First-principles data

O9Ti2V4 (No. 2) was studied in r2SCAN+U, where its G equals 95 GPa and its E equals 248 GPa. Within isotropic Eliashberg theory in r2SCAN, TiZn2Ge (P4/mmm) is found to have a r2SCAN-based isotropic Migdal–Eliashberg critical temperature corrected for spin-orbit interaction where applicable of 0.0 K. Ag2Bi2O6Pd (No. 12) was studied in r2SCAN meta-GGA, where its r²SCAN energy gap without spin-orbit interaction equals 0.57 eV. BaPtAuGe2 (I-4m2) was studied in optPBE-vdW, where its volume per atom equals 23 Å³ per atom.